Calculated properties

DFT (r2SCAN) predicts that pyrochlore Bi₂Rh₂O₇ has a conventional cell volume of 1085 Å³, a number of formula units Z of 8 and a volume per atom of 12.33 Å³.

PET-MAD-S 1.6+D3(BJ) (machine-learned potential) gives SrPbAsI [Pmm2] a unit cell volume (4 atoms) of 184.6 Å³.

SevenNet-0 (machine-learned potential) gives CrRuCo4Al2 [R-3m] a unit cell volume (hexagonal axes) of 285.1 Å³ and a number of atoms in the cell of 24.

MACE-MPA-0 (machine-learned potential) gives YHf₄Co₅ [P4/mmm] a volume of the conventional unit cell of 162.3 Å³ and a number of formula units Z of 1.

DFT (r2SCAN) predicts that Hf₂TaIr₅ [Pbam] has a cell volume V of 258.1 Å³ and a number of formula units Z of 2.

PBE+U predicts that Ag₂Mn₂TeO₆ [C2/m] has a unit cell volume (Z = 2) of 341.9 Å³.

PBE+D3(BJ) predicts that WMoSe₃Te [P3m1] has a conventional cell volume of 124.9 Å³ and a number of formula units Z of 1.

MACE-MPA-0 (machine-learned potential) predicts that NdMn6Si6 [P6/mmm] has a unit cell volume (13 atoms) of 176.2 Å³.